1. Mn$_2$Pd$_6$Ag (C2/m): HSE06 (remark: not the ground state) net moment 9.89 μB/formula unit
2. Cu$_4$Zn (I4/mmm): optB86b-vdW net magnetic moment 0.00 μB/formula unit
3. SrCa4Ni18 (R3m): r²SCAN (remark: the magnetic order is undecided) magnetic moment 8.33 μB/formula unit
4. KReF$_6$ (Fm$\bar{3}$m): SCAN+rVV10 (remark: another spin order may be lower) magnetic moment 2.0 μB per formula unit
5. Sc$_4$SnO (C2/c): r²SCAN magnetic moment 0.00 μB per formula unit
6. PdRhCo$_3$ (Cmmm): HSE12 (remark: doubtful: the cell isn't fully relaxed; another spin order may be lower) net magnetic moment 8.00 μB/formula unit
7. Cs$_2$MnCl$_4$Br$_2$ (I4/mmm): PBEsol (remark: other calculations of this phase find no net moment) magnetic moment 3.00 μB/formula unit
8. Fe$_2$Ir$_5$Ni$_2$ (C2/m): LDA (remark: not the ground state) net magnetic moment 5.27 μB per formula unit
9. In8Te (P-3m1): r²SCAN+rVV10 magnetic moment 0.00 μB per formula unit
10. A-type Ho$_2$O$_3$: HSE06 (remark: not the ground state) net magnetic moment 8.0 μB per formula unit
11. GdPtAg (Pnma): r²SCAN (remark: the magnetic order is undecided) total magnetization per formula unit 0.00 μB
12. Sr2SnSe4 (Ama2): r²SCAN+rVV10 total magnetic moment 0.00 μB/formula unit
13. 2H-MoS$_2$: rev-vdW-DF2 total spin moment per formula unit 0.00 μB
14. CsAgF$_6$ (R$\bar{3}$): r²SCANh net magnetic moment 0.00 μB per formula unit
15. Ag$_2$InTaS$_4$ (I$\bar{4}$2m): r²SCAN+rVV10 net magnetic moment 0.00 μB per formula unit
16. Cs$_2$PuCl$_6$ (P$\bar{3}$m1): HLE17 total magnetization per formula unit 4.00 μB
17. UMn$_6$Ge$_6$ (Immm): r²SCAN (remark: the magnetic order is undecided) magnetic moment 11.64 μB per formula unit
18. Fe2CoNi (Fm-3m): r²SCAN total magnetic moment 8.83 μB per formula unit
19. VPtSe2Te2 (Pm): PBE+D3(BJ) (remark: another spin order may be lower) total magnetization per formula unit 1.04 μB
20. CuMn2O5 (C2/c): r²SCAN+U magnetic moment 5.00 μB/formula unit
21. LuAl$_{23}$B$_{48}$ (P$\bar{6}$2m): r²SCAN net magnetic moment 0.00 μB/formula unit
22. YAuF6 (Pna2_1): r²SCAN+rVV10 magnetic moment 0.00 μB/formula unit
23. Y2Tc3Rh (P63/mmc): PBEsol magnetic moment 0.00 μB per formula unit
24. EuSnF$_7$ (P2$_1$): r²SCAN magnetic moment 6.00 μB per formula unit
25. ScTi$_2$AlO$_6$ (R3): r²SCAN (remark: another spin order may be lower) total magnetization per formula unit 2.0 μB
26. spinel CdIn$_2$Se$_4$: r²SCAN+rVV10 net magnetic moment 0.00 μB/formula unit
27. HfVO$_4$ (Pmc2$_1$): LDA+U (remark: another spin order may be lower) net magnetic moment 1.00 μB per formula unit
28. Li$_2$AlBS$_4$ (Pc): PBE net moment 0.00 μB/formula unit
29. ZrO2 (Pca21): r²SCAN net magnetic moment 0.00 μB per formula unit
30. Fe$_2$O$_3$ (P6/mmm): PBE net moment 1.0 μB/formula unit
31. Na$_2$PdP$_2$ (P4/mbm): r²SCAN+rVV10 net moment per formula unit 0.00 μB
32. BaIrO$_5$ (P$\bar{1}$): r²SCAN net magnetic moment 0.00 μB per formula unit